First-principles data

tetragonal Sr₃SnTe₄ [P4/mmm] by HSE06 with spin–orbit coupling → ratio of a-axis electrical conductivity to relaxation time at 600 K without doping 0.00052 ×10¹⁸ per Ω m s, ratio of a-axis electrical conductivity to relaxation time at 900 K without doping 0.026 ×10¹⁸ per Ω m s
monoclinic Ba₃Mg₂Sb₄ [C2/m] by r²SCAN with spin–orbit coupling (remark: The undoped crystal's own electrons and holes change the coefficient by 10 μV/K or more up to 10²⁰ per cm³ at 300 K, up to 10²⁰ at 600 K and up to 10²⁰ at 900 K, and the second set's often at heavier doping and lower temperature too. Those values, of which some even have their sign reversed, hang on the overlap, and on giving electrons and holes the same relaxation time. r2SCAN can close a real gap. HSE06 gives these bands no gap) → undoped electrical conductivity over relaxation time at room temperature 9.0 ×10¹⁸ per Ω m s, undoped electrical conductivity over relaxation time at 600 K 13 ×10¹⁸ per Ω m s, undoped electrical conductivity over relaxation time at 900 K 17 ×10¹⁸ per Ω m s